1. ZrTaC2 (space group P4/mmm): PBE DOS within ~0.2 eV of EF 0.288 states/eV per atom, mean Fermi speed 7.383 10⁵ m/s, free-carrier plasma energy averaged over all directions 6.283 eV, free-carrier plasma energy in the ab plane 6.171 eV, unscreened plasma frequency along c 6.503 eV, mean ρ0 × λ over crystal directions 9.982 10⁻¹⁶ Ω m²
2. Cu, (001) thin film, thickness ≈ 14 Å, Pd substituted for the outermost Cu: LDA DOS within ~0.2 eV of EF 0.466 states/eV per atom
3. bcc Li: rSCAN DOS within ~0.2 eV of EF 0.444 states/eV per atom, mean Fermi speed 9.181 10⁵ m/s
4. hcp Hf, +6.75% [1-100]/[11-20] shear strain: r2SCAN DOS within ~0.2 eV of EF 0.765 states/eV per atom, free-carrier plasma energy averaged over all directions 4.291 eV, mean ρ0 × λ over crystal directions 13.28 10⁻¹⁶ Ω m², strain energy 19.73 meV atom⁻¹, shear stress 4.033 GPa
5. Pd2CaP2 (space group I4/mmm, no. 139), constrained to the SrPd2P2 lattice: PBEsol DOS within ~0.2 eV of EF 0.374 states/eV per atom
6. Al2LaGe2 (space group P-3m1, no. 164), -2% strain applied along the [0001] axis: PBEsol DOS within ~0.2 eV of EF 0.360 states/eV per atom, free-carrier plasma energy averaged over all directions 4.408 eV, free-carrier plasma energy in the ab plane 5.224 eV, unscreened plasma frequency along c 1.925 eV, mean ρ0 × λ over crystal directions 17.97 10⁻¹⁶ Ω m², basal-plane ρλ 13.13 10⁻¹⁶ Ω m²
7. Dy2O2Te (space group I4/mmm), +1.5% biaxial strain in the (001) plane: PBE DOS within ~0.2 eV of EF 2.583 states/eV per atom, electron spin polarization in an energy window around EF -94.53 %, max. atomic spin moment ms 4.734 Bohr magnetons, strain energy 4.444 meV atom⁻¹, average in-plane stress (tensile positive) 2.430 GPa
8. rock-salt LaP, under 2 GPa: PBE+rVV10L (remark: doubtful) DOS within ~0.2 eV of EF 0.106 states/eV per atom